Computed values

With r²SCAN+rVV10 with HSE06 band edges, we obtain for a barium substitutional on rubidium (BaRb) in RbKS (Pnma, #62) (defect formation energy minimized over growth conditions) a formation energy (charge +1, Fermi level at VBM) of -2.04 eV and a formation energy (charge 0, Fermi level at VBM) of 1.30 eV.
Calculations on a chlorine substitutional on oxygen (ClO) in witherite (barium carbonate) (4c position, (x, y, z) = (0.09, 0.25, 0.6), growth chemical potentials minimizing the defect's E_form) with r²SCAN with HSE06 band edges yield a formation energy (charge +1, Fermi level at VBM) of -0.27 eV, a formation energy (charge 0, Fermi level at VBM) of 2.67 eV and a formation energy (charge -1, Fermi level at VBM) of 6.34 eV.
Calculations on a magnesium-on-indium antisite defect (MgIn) in CuMg2InS4 (I-42m, #121) (defect formation energy minimized over growth conditions) with r²SCAN with HSE06 band edges (remark: further charges may be stable) yield a formation energy (charge 0, Fermi level at VBM) of 1.00 eV and a formation energy (charge -1, Fermi level at VBM) of 1.65 eV.
With r²SCAN+rVV10 with HSE06 band edges, we obtain for Sc on Sb's site in ScSbTe3 (Pnma) (in the growth that favours it most) a formation energy (charge 0, Fermi level at VBM) of 0.68 eV.
Calculations on a carbon substitutional on phosphorus (CP) in B2AsP (P-4m2, #115) (defect formation energy minimized over growth conditions) with r²SCAN with HSE06 band edges yield a formation energy (charge 0, Fermi level at VBM) of 2.40 eV and a formation energy (charge -1, Fermi level at VBM) of 2.46 eV.
With r²SCAN with HSE06 band edges, we obtain for the sulfur vacancy (VS) in Sr2ScGaS5 (Cmc21, #36) (4a position (0, 0.29, 0.02), optimal growth conditions for forming this defect) (remark: further charges may be stable) a formation energy (charge +2, Fermi level at VBM) of -1.58 eV, a formation energy (charge +1, Fermi level at VBM) of 0.48 eV and a formation energy (charge 0, Fermi level at VBM) of 3.23 eV.
With r²SCAN with HSE06 band edges, we obtain for a nickel substitutional on gallium (NiGa) in calcium gallate (Pna21, #33) (4a position (0.15, 0.24, 0.35), optimal growth conditions for forming this defect) (remark: further charges may be stable) a formation energy (charge +1, Fermi level at VBM) of -0.04 eV, a formation energy (charge 0, Fermi level at VBM) of 1.15 eV, a formation energy (charge -1, Fermi level at VBM) of 4.07 eV and a formation energy (charge -2, Fermi level at VBM) of 9.28 eV.
Calculations on a tin substitutional on tellurium (SnTe) in paratellurite (tellurium dioxide) (defect formation energy minimized over growth conditions) with r²SCAN with HSE06 band edges (remark: further charges may be stable) yield a formation energy (charge 0, Fermi level at VBM) of 2.27 eV, a formation energy (charge -1, Fermi level at VBM) of 4.53 eV and a formation energy (charge -2, Fermi level at VBM) of 6.88 eV.
Calculations on N on O's site in Hf3TiO8 (P-1) (site 2i at 0.04 0.03 0.62, in the growth that favours it most) with r²SCAN with HSE06 band edges (remark: further charges may be stable) yield a formation energy (charge +3, Fermi level at VBM) of -1.57 eV, a formation energy (charge +1, Fermi level at VBM) of 1.06 eV, a formation energy (charge 0, Fermi level at VBM) of 2.74 eV and a formation energy (charge -1, Fermi level at VBM) of 4.16 eV.
Calculations on a nitrogen substitutional on selenium (NSe) in HgBeSe2 (I-42d, #122) (defect formation energy minimized over growth conditions) with r²SCAN with HSE06 band edges (remark: further charges may be stable) yield a formation energy (charge +1, Fermi level at VBM) of 2.99 eV and a formation energy (charge -1, Fermi level at VBM) of 3.38 eV.
With r²SCAN with HSE06 band edges, we obtain for a carbon substitutional on gallium (CGa) in RuGa2 (Fddd, #70) (defect formation energy minimized over growth conditions) (remark: further charges may be stable) a formation energy (charge +1, Fermi level at VBM) of 3.49 eV, a formation energy (charge 0, Fermi level at VBM) of 3.70 eV and a formation energy (charge -1, Fermi level at VBM) of 3.76 eV.
With r²SCAN+rVV10 with HSE06 band edges, we obtain for a nitrogen substitutional on sulfur (NS) in Ta2PdS6 (C2/m, #12) (Wyckoff position 4i (0.34, 0, 0.46), at the chemical potential limit that most favours the defect) a formation energy (charge +1, Fermi level at VBM) of 2.28 eV, a formation energy (charge 0, Fermi level at VBM) of 2.21 eV and a formation energy (charge -1, Fermi level at VBM) of 2.22 eV.
Calculations on interstitial Se in Sc2GeSe4 (Fd-3m) (in the growth that favours it most) with r²SCAN+rVV10 with HSE06 band edges (remark: further charges may be stable) yield a formation energy (charge 0, Fermi level at VBM) of 1.13 eV and a formation energy (charge -2, Fermi level at VBM) of 2.18 eV.
Calculations on the fluorine vacancy (VF) in CaSnF6 (R-3, #148) (defect formation energy minimized over growth conditions) with r²SCAN with HSE06 band edges yield a formation energy (charge +1, Fermi level at VBM) of -3.57 eV, a formation energy (charge 0, Fermi level at VBM) of 1.86 eV and a formation energy (charge -1, Fermi level at VBM) of 7.95 eV.
Calculations on the selenium vacancy (VSe) in La3AgSiSe7 (P63, #173) (6c position, (x, y, z) = (0.11, 0.59, 0.72), growth chemical potentials minimizing the defect's E_form) with r²SCAN with HSE06 band edges (remark: further charges may be stable) yield a formation energy (charge +2, Fermi level at VBM) of -0.61 eV, a formation energy (charge +1, Fermi level at VBM) of 0.76 eV and a formation energy (charge 0, Fermi level at VBM) of 1.60 eV.
Calculations on a cadmium-on-magnesium antisite defect (CdMg) in ordered Mg0.5Cd0.5Te (Cm, #8) (2a position (0.25, 0, 0.75), optimal growth conditions for forming this defect) with r²SCAN+rVV10 with HSE06 band edges yield a formation energy (charge 0, Fermi level at VBM) of -0.01 eV.